CaBAsO5 (space group P21/c) by DFT (r2SCAN) → cell volume (Z = 4) 363.8 Å³
Sr2ZnCoO4 (space group P2_1/m) by r2SCAN+U → cell volume (32 atoms) 439.7 Å³, volume per atom 13.74 Å³
Ti4InN2S (space group P-6m2) by DFT (PBEsol) → cell volume (8 atoms) 103.3 Å³
Cd2ZnS2Se (space group P3m1) by Stillinger-Weber (force field) → cell volume (6 atoms) 144.0 Å³
Ca2MnPCl3 (space group P3m1) by DFT (r2SCAN) → cell volume (Z = 2) 359.1 Å³, volume per atom 25.65 Å³
HfZrCl8 (space group P2) by DFT (PBE) → cell volume 356.6 Å³, number of formula units Z 1
ZrVSn (space group P4/nmm) by HISS+SOC → cell volume 114.9 Å³, number of formula units Z 2, volume per atom 19.15 Å³
tetragonal sodium metatantalate (space group P4/mbm) by DFT (PBEsol) → cell volume 119.3 Å³, number of formula units Z 2, volume per atom 11.93 Å³
Ni2Pt3 (space group I4/mmm) by DFT (r2SCAN) → cell volume 135.7 Å³, number of atoms in the cell 10, volume per atom 13.57 Å³
tetragonal barium molybdate(VI) by optB88-vdW → cell volume (24 atoms) 403.0 Å³
Nb2CdC (space group P63/mmc) by DFT (r2SCAN) → cell volume 126.3 Å³, number of atoms in the cell 8, volume per atom 15.79 Å³
HoOCl (space group Pmmn) by r2SCAN+rVV10 → cell volume 127.0 Å³, number of atoms in the cell 6